Simulation summary

When an Al vacancy in Hf2Pd2AlSb in I-42d is calculated with r²SCAN with HSE06 band edges, the unpaired electrons (charge +3) is 0.00, the unpaired electrons (charge +2) is 1, the unpaired electrons (charge 0) is 3 and the unpaired electrons (charge -1) is 2.